Simulation summary

CaWO4 (I41/a) by PBEsol -> second-order elastic constant C44 28.00 GPa, highest Gamma-point phonon wavenumber of the calculated cell 902.9 cm-1, Voigt-Reuss-Hill Poisson ratio ν_VRH 0.342, polycrystalline longitudinal sound velocity 4.394 km/s, shear sound speed (polycrystalline) 2.151 km/s, Debye temperature from elastic constants 307.1 K; vs measured: C44 = 33.7 GPa (scheelite, single crystal, 298 K), Poisson's ratio = 0.299 (tetragonal, 293 K, Hill average of single-crystal elastic constants), longitudinal speed of sound = 4.553 km/s (tetragonal, 295 K, Hill average of single-crystal elastic constants), transverse speed of sound = 2.472 km/s (tetragonal, 293 K, Hill average of measured adiabatic single-crystal elastic constants), Debye temperature = 349.5 K (tetragonal, 293 K, from elastic constants, Hill average of measured adiabatic single-crystal elastic constants)
Mn3O5 (No. 15) by r2SCAN+U -> density 4.96 g cm⁻³, DOS at E_F 0.229 per eV per atom
K2TeI2Cl4 (No. 87) by r2SCAN+rVV10 -> computed E_g^dir 2.44 eV
tetragonal PdO by PBE -> density 7.88 g cm⁻³, atomization energy per atom 3.87 eV atom⁻¹, DOS at E_F 0.26 per eV per atom; vs measured: density = 8.3 g/cm³ (tetragonal, 298 K), cohesive energy = 741 kJ/mol (heats of formation)
YThS2 (No. 166) by r2SCAN -> total magnetic moment per atom 0.0 μB per atom
Cd2ZnS3 (No. 119) by PBEsol -> cell volume per atom 23 Å3/atom
β-NaN3 by mBJ -> direction-averaged hole mass m_h (harmonic mean) 2.886 m0
antiperovskite FeCo3N by r2SCAN -> cell volume per atom 10 Å3/atom
ScAlN2 (P-4m2), -0.8% biaxial strain in the (001) plane by PBEsol -> shear sound speed (polycrystalline) 4.075 km/s, Debye temperature from elastic constants 592.9 K
RbAuF2 (No. 205) by r2SCAN -> total magnetic moment per atom 0.0 μB per atom
MgZn2Te3 (No. 119) by PBEsol -> cell volume per atom 30 Å3/atom
W2Al3 (No. 139) by r2SCAN -> bulk modulus B 167 GPa
Rb2UO4 (Pbam), temperature: 300 by Boltzmann equation in PET-OMat, on a structure that the potential relaxed and DFT didn't -> off-diagonal share of the lattice thermal conductivity at room temperature in an MLIP-based BTE calculation 6 %, MLIP-BTE ratio of four-phonon to total scattering for heat-conducting modes at room temperature 11 %, thermal-conductivity-weighted median phonon mean free path at room temperature from the BTE with a machine-learning interatomic potential 5.9 nm
HfTaNb2N4 (No. 187) by PET-MAD-S 1.6 (machine-learned potential) -> lowest zone-center optical phonon frequency (negative if imaginary) 90.62 cm-1
DyCl3 (C2/m) by r2SCAN+rVV10 -> formation energy per atom -2.7 eV atom⁻¹; vs measured: formation enthalpy = -2.59 eV/atom (298 K)
Al2PSb (P-4m2), at 2 GPa by PBE0@PBE -> computed bandgap energy 1.8 eV